Calculations on RbNF6 (space group R-3) with r2SCAN+rVV10 yield a total magnetic moment of 0.00 μB/formula unit.

With r2SCAN+U, we obtain for V2Mo2O11 (space group R-3m) a total magnetic moment of 0.00 μB/formula unit.

Calculations on YTiSi2O7 (space group C2) with r2SCAN+U yield a total magnetic moment of 1.00 μB/formula unit.

With r2SCAN+rVV10, we obtain for ThOsCl (space group P-3m1) (remark: the magnetic order is undecided) a total magnetic moment of 0.16 μB/formula unit.

With r2SCAN+U, we obtain for WMo2O6 (space group P42/mnm) a total magnetic moment of 0.00 μB/formula unit.

Calculations on BaTiF6 (space group P42/mcm) with r2SCAN yield a total magnetic moment of 0.00 μB/formula unit.

Calculations on RuTaO5 (space group Cc) with r2SCAN yield a total magnetic moment of 0.00 μB/formula unit.

With PBE, we obtain for Ni2PbAs (space group Pnma) a total magnetic moment of 0.00 μB/formula unit.